Calculated properties

With r2SCAN+rVV10, we obtain for triclinic AuS2Cl2 in P-1, #2 a conventional cell volume (10 atoms) of 251.7 Å³. With DFT-HSE06, we obtain for monoclinic niobium pentoxide in P2/m, #10 a volume of the conventional unit cell of 339.4 Å³, a number of atoms in the cell of 28 and a volume per atom of 12.12 Å³. Calculations on V3PtN in Pm-3m with DFT-HSE06 yield a unit cell volume (Z = 1) of 58.55 Å³ and a volume per atom of 11.71 Å³. Calculations on Sc2TiAlO6 in P4/mmm with SevenNet-l3i5 (machine-learned potential) yield a unit-cell volume of 105.7 Å³ and a number of atoms in the cell of 10. Calculations on MnZnSi2As4 in I-4 with DFT-r2SCAN yield a unit cell volume (Z = 2) of 352.5 Å³. With r2SCAN+rVV10, we obtain for tetragonal Cu2ZrSc3 in P4/mmm, #123 a conventional cell volume of 114.1 Å³ and a number of atoms in the cell of 6. With DFT-PBEsol, we obtain for tetragonal ZrHf3C2N2 in I4/mmm, #139 a conventional cell volume of 190.2 Å³ and a number of atoms in the cell of 16. With PBE+D3(BJ), we obtain for monoclinic PtSnS4 in P2/m, #10 a unit cell volume of 119.9 Å³, a number of atoms in the cell of 6 and a volume per atom of 19.98 Å³. Calculations on SrCaMn2Bi2H2 in P4mm with DFT-HSE06 yield a unit-cell volume (8 atoms) of 176.6 Å³ and a volume per atom of 22.07 Å³. Calculations on monoclinic Sn6Ag3Ni2Co in Pm, #6 with DFT-PBEsol yield a unit cell volume of 227.8 Å³ and a number of atoms in the cell of 12. Calculations on Ti5Si in Cmmm with DFT-PBEsol (remark: doubtful: it relaxed to a cell whose proportions differ from the given one's by over 8%) yield a cell volume (12 atoms) of 187.0 Å³. With DFT-r2SCAN, we obtain for tetragonal Pt6TiCa in P4/mmm, #123 a volume of the unit cell of 127.5 Å³ and a number of atoms in the cell of 8. Calculations on rhombohedral silver nitrate in R3c, #161 with DFT-r2SCAN yield a volume of the unit cell (hexagonal axes, 30 atoms) of 377.1 Å³ and a volume per atom of 12.57 Å³. Calculations on CaAu2Si2 in I4/mmm with SevenNet-l3i5 (machine-learned potential) yield a conventional cell volume (Z = 2) of 193.1 Å³. Calculations on tetragonal Sn2Nb3 in P4/mbm, #127 with DFT-PBEsol yield a conventional cell volume of 193.5 Å³, a number of formula units Z of 2 and a volume per atom of 19.35 Å³. Calculations on trigonal TiSi2N4 in P-3m1, #164 with DFT-r2SCAN yield a unit cell volume of 73.08 Å³ and a number of formula units Z of 1. With DFT-PBE, we obtain for hexagonal LaKTe2 in P6_3/mmc, #194 a volume of the unit cell of 318.6 Å³ and a number of formula units Z of 2. Calculations on rhombohedral Fe3TeO6 in R3, #146 with MACE-MPA-0 (machine-learned potential) yield a cell volume (hexagonal axes) of 356.1 Å³ and a number of formula units Z of 3. Calculations on orthorhombic InCoF5 in Cmcm, #63 with PBE+U yield a cell volume (28 atoms) of 427.3 Å³. Calculations on rhombohedral SnZr3O8 in R-3, #148 with PET-OMAD-S (machine-learned potential) yield a volume of the conventional unit cell (hexagonal axes, 36 atoms) of 411.9 Å³. With r2SCAN+rVV10, we obtain for orthorhombic Mo2W5Te14 in Ama2, #40 a unit cell volume of 2265 Å³, a number of formula units Z of 4 and a volume per atom of 26.97 Å³. Calculations on tetragonal silicon diselenide in I4/mcm, #140 with rev-vdW-DF2 yield a cell volume V (12 atoms) of 357.5 Å³ and a volume per atom of 29.79 Å³. Calculations on trigonal NiPt2Mo3Si3 in P3m1, #156 with DFT (LDA) yield a cell volume V of 142.2 Å³ and a number of atoms in the cell of 9. With DFT-r2SCAN, we obtain for tetragonal AuSrGe3 in I4mm, #107 a volume of the conventional unit cell (10 atoms) of 216.8 Å³. Calculations on rhombohedral Cu2Pb6S7 in R-3, #148 with DFT-r2SCAN yield a volume of the unit cell (hexagonal axes, 45 atoms) of 1098 Å³ and a volume per atom of 24.40 Å³. With MACE-MPA-0+D3(BJ) (machine-learned potential), we obtain for rhombohedral CuGaS2 in R-3m, #166 a volume of the conventional unit cell (hexagonal axes) of 226.0 Å³ and a number of atoms in the cell of 12. Calculations on hexagonal niobium monosulfide in P-6m2, #187 with rev-vdW-DF2 yield a volume of the unit cell of 31.41 Å³, a number of formula units Z of 1 and a volume per atom of 15.70 Å³. With r2SCAN+U, we obtain for monoclinic K4Na2FeH3F12 in P2, #3 a cell volume (Z = 1) of 288.6 Å³ and a volume per atom of 13.12 Å³. Calculations on chalcopyrite copper gallium telluride with r2SCAN+rVV10+SOC yield a unit-cell volume (16 atoms) of 430.9 Å³. Calculations on Fe3Al2 in I4 with DFT-PBEsol yield a cell volume of 357.0 Å³ and a number of atoms in the cell of 30. Calculations on trigonal Sn2BiAuCu in P3m1, #156 with DFT-PBEsol yield a unit cell volume of 115.2 Å³ and a number of formula units Z of 1. Calculations on Zr3PdPtNiAl3 in P-6 with DFT-PBEsol yield a volume of the unit cell (Z = 1) of 151.1 Å³.